Calculated properties

| Formula | Symmetry | System | Method | Result |
|---|---|---|---|---|
| kyanite (Al2SiO5) | P-1 | neutral Si vacancy, site 2i at 0.21 0.7 0.07, Si-rich | DFT (r2SCAN) | defect formation energy 14.60 eV |
| CrMoVW$_{2}$ | #11 | - | DFT (r2SCAN) | states at the Fermi level 0.46 per eV per atom |